Calculated properties

formula, symmetry, theory, layer electron affinity [eV], layer thickness between outermost nuclei [Å], layer spacing in the crystal [Å], shortest contact between layers [Å]
BiAuCl4, C2/c, r²SCAN+rVV10, 3.97, 6.32, 7.65, 3.41
FePd2Se6, C2/m, r²SCAN+rVV10, 5.05, 2.71, 5.61, 3.54
TlRhO2, P21/m, r²SCAN+rVV10, 2.73, 5.69, 7.10, 3.40